Computed values

| Crystal | Symmetry | Case | Theory | Remark | Result |
|---|---|---|---|---|---|
| Cu2CaO2 (1 0 0) surface | Pnma | - | r²SCAN | - | γ_surf 0.93 J/m² |
| Bi3Ca2Sr3 | P63/mcm | - | r²SCAN+rVV10 | - | J_s 0.041 T; spin polarization at the Fermi level 27 % |
| ZnAg2Sc3 | P4/mmm | - | GGA-PBEsol | - | density of states within about 0.2 eV of the Fermi energy 0.881 states/eV per atom; isotropic shear modulus μ (Hill approximation) 37.83 GPa; polycrystalline Young's modulus (Hill) 99.36 GPa; elastic stiffness constant C11 117.3 GPa; elastic stiffness constant C12 73.13 GPa; elastic stiffness constant C13 75.38 GPa |
| In6WO12(0001) covered by SnS2(0001) | - | - | r²SCAN+rVV10 with HSE06 band edges | - | barrier height for holes going from SnS2 to In6WO12 0.40 eV; barrier height for electrons going from In6WO12 to SnS2 -1.04 eV |
| InAg16Sr2 | R3m | - | r²SCAN | - | mean atomic volume 20.3 Å³/atom |
| InRhCa4 | C2/c | - | r²SCAN | elastically unstable | 44 component of the elastic stiffness tensor in Voigt notation 11.1 GPa; 55 component of the elastic stiffness tensor in Voigt notation 12.8 GPa; 66 component of the elastic stiffness tensor in Voigt notation -0.2 GPa; 15 component of the elastic stiffness tensor in Voigt notation 11.1 GPa; 25 component of the elastic stiffness tensor in Voigt notation 3.3 GPa; 35 component of the elastic stiffness tensor in Voigt notation -6.4 GPa |
| Co3Rh | P-6m2 | - | r²SCAN | - | formation energy per atom 0.03 eV per atom |
| MgIrO4 | Pnc2 | at 600 K | r²SCAN | - | κ_ph 9.3 W/m-K; phonon thermal conductivity of the isotopically pure crystal 9.3 W/m-K; lattice thermal conductivity κ_L for 100 nm grains 6.4 W/m-K; lattice thermal diffusivity 2.6 mm²/s; constant-volume volumetric heat capacity ρc_v 3.55 MJ/(m³ K); heat-capacity-weighted mean anharmonic linewidth relative to frequency (%) 2.1 |
| TlAuI2Br6 | P-1 | - | r²SCAN+rVV10 | - | nearest-neighbour Au–Br distance 2.45 Å; nearest-neighbour I–Br distance 2.62 Å; nearest-neighbour Tl–Br distance 3.33 Å |
| Zr4C3Sb | P63/mmc | - | r²SCAN | - | occupied Sb 5p band centre relative to E_F -3.68 eV |
| C12H15ClN2O2S | P-1 | - | r²SCAN+rVV10 | - | average QTAIM charge of C 0.29 e; average QTAIM charge of H 0.13 e; average QTAIM charge of O -1.28 e; average QTAIM charge of N -1.33 e; average QTAIM charge of S 0.17 e; average QTAIM charge of Cl -0.27 e |
| NiCo4Sc5 | P4/mmm | - | r²SCAN | - | ħω_p 4.41 eV; RMS Fermi velocity 5.58 ×10⁵ m/s; resistivity–mean free path product (ρλ) 15.3 ×10⁻¹⁶ Ω m²; lowest plasma frequency ω_p 4.32 eV; maximum plasma frequency 4.45 eV; resistivity scaling figure of merit ρλ for the best axis 14.5 ×10⁻¹⁶ Ω m² |
| hexagonal titanium diboride | - | Li incorporated on the Ti sublattice, on 1 of 8 sublattice sites | r²SCAN+SOC | - | density of states within about 0.4 eV of the Fermi energy 0.173 states/eV per atom |
| ZnAuCu | I4mm | - | r²SCAN | - | abs(C_Q) for Zn 1.52 MHz; position of the highest-frequency peak in the zinc NQR spectrum 0.455 MHz |
| Ga2MgTe4 | I-4 | - | r²SCAN+rVV10 | - | 11 component of the elastic stiffness tensor in Voigt notation 46.2 GPa; 12 component of the elastic stiffness tensor in Voigt notation 19.5 GPa; 13 component of the elastic stiffness tensor in Voigt notation 27.7 GPa; 33 component of the elastic stiffness tensor in Voigt notation 47.6 GPa; 44 component of the elastic stiffness tensor in Voigt notation 26.2 GPa; 66 component of the elastic stiffness tensor in Voigt notation 20.7 GPa |
| beta-silicon nitride | - | B incorporated on the Si sublattice next to the O interstitial | HSE | B_Si–O_i can rearrange into a lower defect | metastable (-1/-2) double acceptor level above the valence band 3.87 eV; metastable (-1/-2) double acceptor level below the conduction band 1.91 eV |
| Ca2RuAl3 | R-3m | - | r²SCAN | - | nearest-neighbour Ru–Al distance 2.72 Å; nearest-neighbour Ca–Al distance 3.15 Å |
| Dy2OS2 | Pnma | N incorporated on the O sublattice | HSE | 4f levels left out | (0/-1) acceptor level above the valence band 0.68 eV; (0/-1) acceptor level below the conduction band 2.45 eV |
| AlGaCr4C2 | P-6m2 | - | r²SCAN | - | abs(C_Q) for Al 12.0 MHz; position of the highest-frequency peak in the aluminum NQR spectrum 3.59 MHz; zz component of the C electric-field-gradient tensor in its principal axis system 0.54 ×10²¹ V/m²; EFG asymmetry parameter η at the C site 0.51 |
| AlInTe3 | Cc | - | r²SCAN and r²SCAN+rVV10 | - | ion-clamped dielectric constant 8.24; ε_0 − ε_∞ 3.34; real part of the refractive index 2.87; double refraction 0.145; sub-bandgap reflectance 0.234; electronic dipole polarizability 28.6 Å³ per formula unit |
| GaIn6As7 | P1 | - | r²SCAN | - | lattice constant a 6.045 Å; b 7.399 Å; c-axis lattice parameter 9.554 Å |
| Zr16.67Si16.67O66.67 glass | - | O vacancy, site-averaged, E_F at the VBM, chemical potential referenced to molecular O2 | r²SCAN | the same calculation in HSE06 failed its lab check; a learned potential made the glass | ΔE_f (charge state +2) -1.09 eV; ΔE_f (charge state +1) 2.36 eV; ΔE_f (charge state 0) 5.33 eV; ΔE_f (charge state -1) 9.55 eV; ΔE_f (charge state -2) 13.82 eV |
| hcp Hf | P63/mmc | - | HSE | - | minimum optical phonon frequency ω_min at the Γ point (imaginary modes negative) 57.33 cm⁻¹ |
| Mg(ClO3)2·2H2O | P21/c | - | r²SCAN+rVV10 | - | net spin moment 0.00 μ_B/atom |